{"formula": "C₁₂H₉CdN₃O₄", "sg": "P1̄", "xc": "r²SCAN+rVV10", "elastic constant C45 [GPa]": -0.2, "elastic constant C46 [GPa]": -1.3, "elastic constant C56 [GPa]": 0.6}
{"formula": "CsV(SO₄)₂", "sg": "P3̄", "xc": "r²SCAN+U", "average on-site IFC (Cs) [N/m]": 33, "average on-site IFC (V) [N/m]": 325, "average on-site IFC (S) [N/m]": 1203, "average on-site IFC (O) [N/m]": 363}
{"formula": "rhombohedral Sb₂Te₃", "sg": "R3̄m", "case": "conduction electrons", "xc": "r²SCAN with spin–orbit coupling", "remark": "The undoped crystal's own electrons and holes change the coefficient by 10 μV/K or more up to 10¹⁸ per cm³ at 300 K, up to 10¹⁹ at 600 K and up to 10²⁰ at 900 K, and the second set's often at heavier doping and lower temperature too. Those values, of which some even have their sign reversed, hang on the gap, and on giving electrons and holes the same relaxation time. r2SCAN usually makes a gap too narrow. HSE06 gives these bands a gap of 0.04 eV", "peak τ-scaled power factor σS²/τ at 300 K under the constraint abs(S) ≥ 100 μV K⁻¹ [×10¹⁰ W/(m K² s)]": 5.4, "peak τ-scaled power factor σS²/τ at 600 K under the constraint abs(S) ≥ 100 μV K⁻¹ [×10¹⁰ W/(m K² s)]": 17}
{"formula": "Ti₄Co₂LiIn₄ intermetallic", "sg": "P2/m", "xc": "PBEsol+DMFT", "maximum dynamically screened moment of a d shell in the paramagnetic state [Bohr magnetons]": 0.187, "max. instantaneous d moment [Bohr magnetons]": 1.656, "quasiparticle mass enhancement": 1.221}
{"formula": "strontium nickel phosphide (SrNi₂P₄)", "sg": "Fddd", "xc": "r2SCAN", "resistivity ρ at 300 K [uOhm cm]": 42.0}
{"formula": "Co₃Ni₂Pt₂ intermetallic", "sg": "C2/m", "xc": "r²SCAN with spin–orbit coupling", "orbital contribution to the Pt magnetic moment with spins oriented along [0.05 0 1] [Bohr magnetons]": 0.095}
{"formula": "cesium barium phosphide (CsBaP)", "sg": "Pbcn", "xc": "r²SCAN+rVV10", "largest eigenvalue of κ_lat (r2SCAN, phonon BTE, T = 300 K) [W m-1 K-1]": 0.71}
{"formula": "monoclinic HfO2", "sg": "P21/c", "case": "Mg on Hf's site next to Y on Hf's site", "xc": "HSE06", "remark": "the host may rearrange around Mg_Hf–Y_Hf(+2); the host may rearrange around Mg_Hf–Y_Hf(+1)", "(2+/1+) level relative to the valence band maximum [eV]": 0.16, "(2+/1+) level's depth below the conduction band minimum [eV]": 5.53}
{"formula": "lanthanum gallium oxide (La₃GaO₆)", "sg": "Cmc2₁", "case": "temperature: 300", "xc": "HSE06", "κ_ph at 300 K along the most thermally conductive direction, from the BTE at the HSE06 level [W m-1 K-1]": 3.55, "isotopically pure mean κ_L at 300 K (HSE06, BTE) [W m-1 K-1]": 2.73, "Γ_4ph/Γ_total of heat-carrying modes (300 K, BTE, HSE06) [%]": 7.6, "phonon mean-free-path at a normalised accumulated thermal conductivity of 0.5 at 300 K (Peierls–Boltzmann equation, HSE06) [nm]": 36.5, "300 K lattice thermal conductivity (LTC) along a from the Peierls–Boltzmann equation using HSE06 [W m-1 K-1]": 2.59, "b-axis lattice thermal conductivity at 300 K (HSE06, phonon BTE) [W m-1 K-1]": 2.04}
{"formula": "ordered ScGe₀.₅Si₀.₅", "sg": "P2₁/m", "xc": "r2SCAN", "Im ε_inter at ħω = 3 eV": 14, "Im ε_inter at ħω = 5 eV": 12}
{"formula": "MnNi₇ intermetallic", "sg": "Cmmm", "case": "using the MnPd₇ cell parameters", "xc": "PBEsol", "mean nearest-neighbor separation [Å]": 2.637, "average of the 12 shortest interatomic distances from the Ni site [Å]": 2.727}
{"formula": "lanthanum bismuth selenide (La₄Bi₃Se)", "sg": "P2/c", "xc": "r²SCAN+rVV10", "electronic DOS at the Fermi energy [per eV per atom]": 0.33}
{"formula": "gamma′-Co₃Al", "xc": "PBEsol+DMFT", "maximum dynamically screened moment of a d shell in the paramagnetic state [Bohr magnetons]": 0.714, "max. instantaneous d moment [Bohr magnetons]": 1.551, "quasiparticle mass enhancement": 2.305}
{"formula": "barium magnesium silicide (BaMgSi)", "sg": "P4/nmm", "xc": "HSE06", "calculated band gap [eV]": 0.00}
{"formula": "cobalt tantalum telluride (CoTaTe₂)", "sg": "P2₁/c", "xc": "r2SCAN", "max. atomic moment [Bohr magnetons]": 1.11, "μ_0M [T]": 0.00, "absolute spin polarisation at the Fermi level [%]": 0.00, "energy of the lowest non-ferromagnetic order relative to the ferromagnetic state [meV per magnetic atom]": -29}
{"formula": "Cd₄HgS₂Se₃", "sg": "R3m", "xc": "PBEsol", "remark": "without LO-TO splitting", "highest-frequency Γ mode without LO–TO splitting [1/cm]": 282}
{"formula": "palladium tin phosphide (Pd₂SnP)", "sg": "Pnma", "xc": "r2SCAN", "number of electrons in occupied 4d states per Pd atom": 9.2, "normalized first moment of the occupied Pd 4d projected density of states about E_F [eV]": -3.88, "number of electrons in occupied 5s states per Sn atom": 1.5, "normalized first moment of the occupied Sn 5s projected density of states about E_F [eV]": -7.44, "number of electrons in occupied 5p states per Sn atom": 2.4, "normalized first moment of the occupied Sn 5p projected density of states about E_F [eV]": -3.27}
{"formula": "AgTeBr₄", "sg": "Cccm", "xc": "r²SCAN+rVV10", "σ_abs/V for a small spherical nanoparticle in water at λ = 400–700 nm [μm²/μm³]": 42, "σ_abs/V for a small spherical nanoparticle in water at λ = 700–1350 nm [μm²/μm³]": 7.1}
{"formula": "Sr2RuIrO6", "sg": "R-3", "xc": "r2SCAN", "pressure derivative of the band gap [meV/GPa]": 1.0, "calculated volume deformation potential of the band gap a_V [eV]": -0.19, "calculated a_V (lowest direct gap) [eV]": 0.43, "volume dependence of the magnetic moment, ∂ln m/∂ln V": 0.08, "modulus of hydrostatic compression [GPa]": 188}
{"formula": "InAl₅AsSb₅", "sg": "P3m1", "xc": "OFR2", "E_f [eV atom⁻¹]": -0.24}
{"formula": "calcium lanthanum gallium nitride (CaLa₂GaN)", "sg": "P4/mmm", "xc": "r²SCAN+rVV10", "Im ε_inter at ħω = 3 eV": 8.6, "Im ε_inter at ħω = 5 eV": 9.1}
{"formula": "LiFe₂Pt intermetallic", "sg": "F4̄3m", "xc": "r2SCAN", "bulk modulus K [GPa]": 135}
{"formula": "BaSrPF", "sg": "P4/nmm", "xc": "r2SCAN", "mean atomic volume [Å³ per atom]": 27.8}
{"formula": "holmium cobalt silicide (HoCoSi)", "sg": "Pnma", "xc": "r2SCAN", "elastic constant C44 [GPa]": 89.8, "elastic constant C55 [GPa]": 63.6, "elastic constant C66 [GPa]": 86.8}